Simulation summary

In4AlP4As (space group I-4m2)
functional: PBEsol
lowest optical phonon at the zone centre (negative if imaginary): 46.48 cm⁻¹

cesium sodium palladium telluride (CsNaPdTe2) (space group Cmc21)
functional: r²SCAN+rVV10
shear modulus: 7 GPa
Young's modulus: 20 GPa

PbHgTe2 (space group C2/m), C2/m order
functional: PBEsol
density of states within about 0.4 eV of the Fermi level: 0.338 states/eV per atom

copper cobalt oxide (Cu3CoO6) (space group Cmmm)
functional: r²SCAN+U
reflectance (450 nm): 43 %
reflectance (550 nm): 44 %
reflectance (633 nm): 44 %
reflectance (650 nm): 44 %

Fm-3m Ca(100) on P21/m ZrSe3(001)
functional: r²SCAN+rVV10 with HSE06 band edges
remark: this method failed a lab check: a barrier's change between two metals on one substrate
electron barrier: -0.00324 eV
hole barrier: 0.950 eV

thallium protactinium uranium telluride (Tl3PaU3Te8) (space group R-3m)
functional: r²SCAN+rVV10
volume: 37.2 Å³/atom

strontium gallium aluminum selenide (SrGaAlSe4) (space group P4/nbm), temperature: 600 K
functional: r²SCAN+rVV10
frequency below which heat is carried (50%): 43 cm-1
frequency below which heat is carried (90%): 130 cm-1

W-Mo-Ru compound WMoRu6 (space group P-6m2)
functional: PBEsol+DMFT
largest lasting moment of a d shell in the paramagnet: 0.123 μB
largest instantaneous moment of a d shell: 1.776 μB
mass enhancement of the quasiparticles: 1.160

silicon scandium oxynitride glass (Sc/(Si+Sc) = 0.28, N/(N+O) = 0.28)
functional: r2SCAN
remark: a learned potential made the glass
formation energy: -2.527 eV/atom

MgTa2O6 (space group Pbcn), O vacancy, site 8d at 0.08 0.12 0.59
functional: r²SCAN with HSE06 band edges
zero phonon line (hole capture at charge +1): 3.95 eV
relaxation energy (hole capture at charge +1): 1.26 eV
mean phonon energy (hole capture at charge +1): 56 meV
lower bound on the Huang Rhys factor (hole capture at charge +1): 22.4
classical barrier to nonradiative capture (hole capture at charge +1): 1.43 eV
emission peak if radiative (hole capture at charge +1): 2.69 eV

In0.1875Al0.125Ga0.6875As/AlGaAs (93.75% Al), pseudomorphic on GaAs(001)
functional: HSE06 + spin-orbit coupling
electron barrier from the first layer into the second: 0.187 eV
hole barrier from the first layer into the second: 0.552 eV
calculated first layer's gap: 1.23 eV
calculated second layer's gap: 1.97 eV

In4AsP3 (space group P-43m)
functional: r²SCAN + spin-orbit coupling
remark: The undoped crystal's own electrons and holes change the coefficient by 10 μV/K or more up to 10¹⁸ per cm³ at 900 K, and the second set's often at heavier doping and lower temperature too. Those values hang on the gap, and on giving electrons and holes the same relaxation time. r2SCAN usually makes a gap too narrow. HSE06 gives these bands a gap of 1.10 eV
undoped conductivity over relaxation time (600 K): 0.0018 ×10¹⁸ per Ω m s
undoped conductivity over relaxation time (900 K): 0.043 ×10¹⁸ per Ω m s

Ba-Ir-In compound Ba2IrIn6 (space group P-3m1)
functional: r2SCAN
electrons per atom (filled shells, Ba 5p): 5.9
band centre from the Fermi level (filled shells, Ba 5p): -13.79 eV
electrons per atom (filled shells, Ir 5d): 8.2
band centre from the Fermi level (filled shells, Ir 5d): -2.29 eV
electrons per atom (filled shells, In 5s): 1.3
band centre from the Fermi level (filled shells, In 5s): -5.20 eV

rubidium plutonium titanium oxide (Rb2Pu3TiO12) (space group R-3)
functional: r²SCAN+U
site moments (Pu): 1.93 μB

CaCu5-type LaCu5 (space group P6/mmm)
functional: r²SCAN, from the Fermi surface
mean plasma frequency: 5.09 eV

Ti-Ta-Mo compound Ti2TaMo3 (space group Cmmm), +2% strain applied along the [100] axis
functional: r2SCAN
density of states within about 0.2 eV of the Fermi level: 1.402 states/eV per atom
energy relative to the unstrained cell: 1.080 meV/atom
uniaxial stress, positive in tension: 1.393 GPa

Y2AsBr2 (space group R-3m)
functional: r2SCAN
volume: 29.0 Å³/atom

Ga2SeO6 (space group P42/mnm)
functional: r²SCAN shifted to the HSE06 gap
refractive index at 589 nm (across c): 2.03
refractive index at 589 nm (along c): 2.09

TaCu2Al (space group P4mm), (110) surface, 4.0 Å film
functional: PBEsol
work function: 4.43 eV

Sr-Ca-Pd compound Sr2Ca3Pd4 (space group P21/c)
functional: r2SCAN
resistivity times mean free path along worst axis: 37.1 ×10⁻¹⁶ Ω m²

W-Ir-Pt compound WIr2Pt (space group Ama2)
functional: r2SCAN
mean Bader basin volume (W): 12.2 Å³
mean Bader basin volume (Ir): 15.5 Å³
mean Bader basin volume (Pt): 15.6 Å³

cesium magnesium hydride (Cs2MgH4) (space group Pnma)
functional: HSE06
calculated least direct gap: 4.89 eV

TiGe2(001) on hexagonal CdS(0001)A
functional: r²SCAN+rVV10 with HSE06 band edges
remark: this method failed a lab check: a barrier's change between two metals on one substrate
electron barrier: 0.194 eV
hole barrier: 2.00 eV

strontium gold oxide (SrAuO2) (space group C2/m), temperature: 600 K
functional: r2SCAN
lattice thermal conductivity (a): 4.2 W/(m K)
lattice thermal conductivity (b): 2.3 W/(m K)
lattice thermal conductivity (c): 2.4 W/(m K)